Simulation summary

* PbSe₃ (lead selenide) in Pnma, No. 62: r²SCAN+rVV10 interband ε2 (3 eV) 11, interband ε2 (5 eV) 8.2
* FeCo₂Ni intermetallic in P4/mmm, No. 123: DFT-r2SCAN energy of formation -0.1 eV/atom
* CaFeAs₂ (calcium iron arsenide) in P2₁/m, No. 11, double counting: fixed, kelvin: 600: PBEsol+DMFT at 600 K with a fixed double counting magnetic ions' share of the states at the poorer edge of the gap by DMFT, taken as 0 if there is no gap or a wide band sets it 0.00 %
* Fr₂K₃I₂Br₃ in C2/m, No. 12: DFT-HSE06 computed band gap 4.7 eV
* RbCr₃S₅ (rubidium chromium sulfide) in C2/m, No. 12, (001) surface plane, outermost layer a half-occupied layer of Cr, subsurface S, from the bulk band edges: DFT-r2SCAN surface electron affinity 3.1 eV
* NiPtSi₂ (nickel platinum silicide) in P2₁/m, No. 11: DFT-r2SCAN reflectance (450 nm) 46 %, reflectance (550 nm) 45 %, reflectance (633 nm) 45 %, reflectance (650 nm) 45 %
* ordered ZnSe₀.₅Te₀.₅ in I4̄2d, No. 122: BEEF-vdW mean electron mass 0.08 m_e
* YGeF₇ in P2₁, No. 4, free holes: r²SCAN + SOC (remark: The holes are so heavy that they may hop rather than move in bands, which the calculation assumes) Seebeck coefficient at 300 K (doping 1e+18 per cm³) 781 μV/K, Seebeck coefficient at 300 K (doping 1e+19 per cm³) 583 μV/K, Seebeck coefficient at 300 K (doping 1e+20 per cm³) 384 μV/K, Seebeck coefficient at 300 K (doping 1e+21 per cm³) 182 μV/K